Simulation summary

formula & space group & theory & result & measured \\
\hline
Li3Bi & R3m & DFT (r2SCAN) & D_calc 4.82 g/cc; formation energy ΔE_cp relative to the most competing phases 26 meV/atom; cohesive energy per atom 2.36 eV atom⁻¹ & Li3Bi (cubic, Fm-3m): density = 5.03 g/cm³ (X-ray) \\
AgBiSeCl2 & Cmcm, orthorhombic & r²SCAN+rVV10 & D_calc 6.21 g/cc; cohesive energy per atom 2.98 eV atom⁻¹ & - \\
WBeB & Pnma, orthorhombic & DFT (r2SCAN) & D_calc 11.92 g/cc; cohesive energy per atom 6.30 eV atom⁻¹; D(E_F) 0.28 per eV per atom & - \\
AgRhO3 & R-3c & DFT (r2SCAN) & D_calc 7.71 g/cc; cohesive energy per atom 3.80 eV atom⁻¹; D(E_F) 0.656 per eV per atom & - \\
NaCaAl4 & F-43m, cubic & DFT-PBEsol & D_calc 2.29 g/cc; D(E_F) 0.62 per eV per atom & - \\
CaVO3Cl & Pnma & DFT (r2SCAN) & D_calc 2.76 g/cc; formation energy ΔE_cp relative to the most competing phases 4 meV/atom; cohesive energy per atom 5.56 eV atom⁻¹ & - \\
MgInBr3 & Pnma, orthorhombic & DFT-PBE & D_calc 4.04 g/cc; formation energy ΔE_cp relative to the most competing phases 10 meV/atom; cohesive energy per atom 2.76 eV atom⁻¹ & - \\
antifluorite K2ReBr6 & Fm-3m & r²SCAN+rVV10 & D_calc 4.51 g/cc; formation energy ΔE_cp relative to the most competing phases -76 meV/atom; cohesive energy per atom 3.26 eV atom⁻¹ & density = 4.4 g/cm³ (J1_1 type, X-ray density) \\
CaCo4O5 & Pna21 & r²SCAN+U & D_calc 4.62 g/cc; formation energy ΔE_cp relative to the most competing phases 47 meV/atom & - \\
Ba3PbS & R-3c, rhombohedral & DFT-PBE & D_calc 5.04 g/cc; cohesive energy per atom 3.46 eV atom⁻¹ & - \\
Co3Pd & P63/mmc, hexagonal & DFT (r2SCAN) & D_calc 9.88 g/cc; cohesive energy per atom 4.56 eV atom⁻¹; D(E_F) 0.447 per eV per atom & - \\
NaAu3Al2 & P6/mmm, hexagonal & DFT-PBE & D_calc 9.27 g/cc; formation energy ΔE_cp relative to the most competing phases 32 meV/atom; cohesive energy per atom 3.22 eV atom⁻¹; D(E_F) 0.29 per eV per atom & - \\